Q: What does DFT (r2SCAN) give for NiCo$_{3}$Mo$_{3}$ZrSi$_{4}$ [No. 1]?
A: The energy of formation is -0.50 eV/atom.

Task: estimate the r2SCAN with HSE06 band edges result for an As atom occupying a Se lattice site (AsSe) in AuCuSe$_{4}$ [No. 11] (2e Wyckoff site, (x, y, z) = (0.57, 0.25, 0.63)).
Answer: transition level above valence band (0/-1) 0.13 eV and transition level below conduction band (0/-1) 0.35 eV